{"compound": "Zr2N2O(100) slab", "space_group": "I4/mmm", "system": "8.0 Å slab", "method": "HSE06", "theoretical E_gap [eV]": 3.37}
{"compound": "AlB4N3P2", "space_group": "Imm2", "method": "optB88-vdW", "average volume per atom [Å3/atom]": 9.4}
{"compound": "InGa2AlSb4", "space_group": "I-4", "system": "under uniaxial strain of +1% in the [110] direction", "method": "r²SCAN+SOC", "average volume per atom [Å3/atom]": 30.6}
{"compound": "Ba3Zn2In2", "space_group": "C2/m", "method": "r²SCAN", "Ba 5d projected DOS at the Fermi level (states/eV per Ba atom)": 0.50, "Zn 3d projected DOS at the Fermi level (states/eV per Zn atom)": 0.005, "In 5s projected DOS at the Fermi level (states/eV per In atom)": 0.027, "In 5p projected DOS at the Fermi level (states/eV per In atom)": 0.73}
{"compound": "MnNi2Al3", "space_group": "P4/mmm", "system": "(001) surface, ending in Ni over Al and Ni and, on the other side, ending in Al over Mn", "method": "r²SCAN", "mean surface energy γ [J/m^2]": 2.52, "mean surface stress (fxx + fyy)/2 (tension positive) [N/m]": 1.9}
{"compound": "In5Sb", "space_group": "Amm2", "system": "121Sb Mössbauer spectrum", "method": "r²SCAN", "isomer shift at Sb nuclei (InSb standard) [mm/s]": -1.85, "eQV_zz(Sb) [mm/s]": -2.53, "principal component of the electric field gradient at the antimony site [×10²¹ V/m²]": 5.78, "η of the EFG at Sb": 0.34}
{"compound": "Sr3Zn2P4", "space_group": "C2/m", "method": "r²SCAN", "phonon band centre [1/cm]": 172, "Debye temperature θD from the average phonon frequency [K]": 330, "maximum phonon gap [1/cm]": 113, "phonon zero-point energy EZP [meV per atom]": 32.0, "specific heat cv at 298 K [J/(g K)]": 0.406}
{"compound": "NaCu3F6", "space_group": "Cmmm", "method": "r²SCAN+U", "μ_0M_s [T]": 0.19, "spin polarization at EF [%]": -100}
{"compound": "CaCoSi2O6", "space_group": "C2/c", "system": "evaluated at temperature T = 300 K", "method": "r²SCAN+U", "50% thermal conductivity accumulation frequency [1/cm]": 87, "90% thermal conductivity accumulation frequency [1/cm]": 279}
{"compound": "CaRuO4", "space_group": "I41/amd", "system": "at 300 K", "method": "r²SCAN", "single-grain lattice thermal conductivity κl (a axis, 100 nm grain) [W/(m K)]": 2.0, "lattice contribution to the thermal conductivity along b within one grain of size 100 nm [W/(m K)]": 2.0, "intragranular κ_lat along the c axis (grain size 100 nm) [W/(m K)]": 2.9}
{"compound": "CaNi2Zn9", "space_group": "P6/mmm", "method": "r²SCAN", "bare Drude plasma energy [eV]": 5.21, "unscreened plasma energy (minimum over polarisation directions) [eV]": 5.12, "first (lowest) plasmon energy [eV]": 12.22, "LSPR quality factor −ε′/ε″ (λ = 633 nm)": 0.03, "solar absorptance of an opaque sample [%]": 33, "visible light transmission (VLT) through a 10 nm film [%]": 17}
{"compound": "PrAlH6", "space_group": "R-3m", "system": "electrons", "method": "r²SCAN + spin-orbit coupling", "absolute Seebeck coefficient S(T = 900 K) at doping level N = 1e+18 cm⁻³ [μV/K]": -654, "absolute Seebeck coefficient S(T = 900 K) at doping level N = 1e+19 cm⁻³ [μV/K]": -458, "absolute Seebeck coefficient S(T = 900 K) at doping level N = 1e+20 cm⁻³ [μV/K]": -273, "absolute Seebeck coefficient S(T = 900 K) at doping level N = 1e+21 cm⁻³ [μV/K]": -122}
{"compound": "Rb2SnVI6", "space_group": "Fm-3m", "method": "r²SCAN+U+rVV10", "ΔEf [eV per atom]": -1.01}
{"compound": "BaCaMgAs2", "space_group": "Cmc2_1", "method": "r²SCAN+rVV10", "number of 5p electrons per barium atom in filled states": 6.0, "occupied Ba 5p band centre relative to the VBM [eV]": -13.37, "number of 4s electrons per arsenic atom in filled states": 1.8, "occupied As 4s band centre relative to the VBM [eV]": -9.73, "number of 4p electrons per arsenic atom in filled states": 5.0, "occupied As 4p band centre relative to the VBM [eV]": -1.64}
{"compound": "Ca2ZnIn2", "space_group": "C2/m", "method": "r²SCAN", "bare Drude plasma energy [eV]": 3.79, "unscreened plasma energy (minimum over polarisation directions) [eV]": 3.02, "first (lowest) plasmon energy [eV]": 11.22, "LSPR quality factor −ε′/ε″ (λ = 633 nm)": 0.41, "solar absorptance of an opaque sample [%]": 40, "visible light transmission (VLT) through a 10 nm film [%]": 29}
{"compound": "a-As16Ge9Se46Te29", "method": "r²SCAN with HSE06's shift", "remark": "a learned potential made the glass", "n at 1550 nm": 3.181}
{"compound": "K2InPuO6", "space_group": "Fm-3m", "method": "r²SCAN+U", "principal component of the electric field gradient at the potassium site [×10²¹ V/m²]": 0.00, "principal component of the electric field gradient at the indium site [×10²¹ V/m²]": 0.048, "η of the EFG at In": 0.00, "magnitude of CQ(In) [MHz]": 0.895, "highest-frequency In NQR line [MHz]": 0.149, "principal component of the electric field gradient at the oxygen site [×10²¹ V/m²]": 8.18}
{"compound": "Nb2Ru3Si2", "space_group": "R3m", "method": "HSE06", "ion-clamped dielectric constant": 22.2, "real part of the refractive index": 4.71, "optical birefringence": 0.113, "below-gap reflectance": 0.422, "electronic polarizability volume [Å³ per formula unit]": 22.4}
{"compound": "NiCuAl2(110) slab", "space_group": "Fm-3m", "system": "6.2 Å slab", "method": "vdW-DF2", "remark": "doubtful", "WF [eV]": 4.90}
{"compound": "MgGa2SiO6", "space_group": "P2_1/c", "method": "r²SCAN", "ΔEf [eV per atom]": -2.56}
{"compound": "CsPbBr3 (cesium lead tribromide)", "space_group": "Pnma", "system": "(011) surface", "method": "r²SCAN+rVV10", "specific surface energy [J/m^2]": 0.28}
{"compound": "TaPt2S3Se3", "space_group": "P3m1", "method": "HSE06+D3(BJ)", "lowest ω_opt(Γ) (< 0 if imaginary) [1/cm]": 31.78}
{"compound": "Cs4In3AlSi2P8", "space_group": "C2", "method": "r²SCAN+rVV10", "theoretical E_gap [eV]": 1.90}
{"compound": "brushite (CaHPO4·2H2O)", "method": "r²SCAN+rVV10", "ΔEf [eV per atom]": -1.92, "experiment": "formation enthalpy = -2403.6 kJ/mol for CaHPO4(H2O)2 (brushite, 298 K)"}
{"compound": "BiF3 (bismuth fluoride)", "space_group": "P6_3/mmc", "method": "r²SCAN", "shortest Bi–F distance [Å]": 2.35}
{"compound": "SrFe2PN", "space_group": "Cmcm", "method": "r²SCAN", "elastic stiffness constant C11 [GPa]": 187, "elastic stiffness constant C12 [GPa]": 59.0, "elastic stiffness constant C13 [GPa]": 77.4, "elastic stiffness constant C22 [GPa]": 267, "elastic stiffness constant C23 [GPa]": 31.8, "elastic stiffness constant C33 [GPa]": 187}
{"compound": "Lu0.8Hf0.2O1.6–gallium nitride interface", "method": "r²SCAN with hybrid band edges", "remark": "a learned potential made the glass; this method failed a lab check: barrier for electrons", "conduction band offset (Lu0.8Hf0.2O1.6 minus GaN) [eV]": 1.299}
{"compound": "Rb2H2S", "space_group": "C2/c", "method": "GGA-PBEsol", "compression modulus [GPa]": 18}
{"compound": "HfZr3O8", "space_group": "I-42m", "method": "r²SCAN", "remark": "signs depend on the cell's orientation", "ionic contribution to the Pockels coefficient r41 [pm/V]": 0.38, "ionic contribution to the Pockels coefficient r63 [pm/V]": 0.23}
{"compound": "Mg3In3Ga2", "space_group": "C2/m", "method": "r²SCAN", "ratio of absorption cross-section to particle volume for a small sphere suspended in water at wavelengths of 400 to 700 nm [μm²/μm³]": 4.7, "ratio of absorption cross-section to particle volume for a small sphere suspended in water at wavelengths of 700 to 1350 nm [μm²/μm³]": 1.1}
{"compound": "VIr7", "space_group": "Fm-3m", "method": "BEEF-vdW", "D(E) averaged from about 0.2 eV below to about 0.2 eV above EF [states/eV per atom]": 0.828, "isotropic shear modulus μ (Hill approximation) [GPa]": 210.1, "Young's modulus E in the Hill approximation [GPa]": 516.6, "single-crystal elastic constant C11 [GPa]": 538.9, "single-crystal elastic constant C12 [GPa]": 207.6, "single-crystal elastic constant C44 [GPa]": 246.4}
{"compound": "Sc8P4S3", "space_group": "C2/m", "method": "r²SCAN", "real part of the relative permittivity at 633 nm": 2.9, "imaginary part of the dielectric function at 633 nm": 5.1}